Calculated properties

Compound	Space group	Functional	Result
MnNiSiO4	Pnma, no. 62	PBE+U	volume of the unit cell 311.6 Å³; number of formula units Z 4; volume per atom 11.13 Å³
LuCoC2	Amm2	B3LYP	volume of the unit cell 93.44 Å³; number of atoms in the cell 8
Mg2HgSe2	P3c1	r2SCAN+rVV10	volume of the unit cell 788.7 Å³; number of atoms in the cell 30; volume per atom 26.29 Å³
PbCaTi2O6	P4/mmm	DFT-LDA	volume of the unit cell 113.8 Å³; number of formula units Z 1
LiBaAgVSe4	I-4, no. 82	HSE	volume of the unit cell (16 atoms) 421.7 Å³
BaScSiF	P4/nmm, no. 129	PET-MAD-S 1.6 (machine-learned potential)	volume of the unit cell (Z = 2) 203.9 Å³
Nd-Bi compound Nd5Bi3	P63/mcm, no. 193	r2SCAN+rVV10	volume of the unit cell (16 atoms) 505.8 Å³
WNb2CN2	Immm, no. 71	GGA-PBEsol	volume of the unit cell (Z = 2) 127.7 Å³; volume per atom 10.64 Å³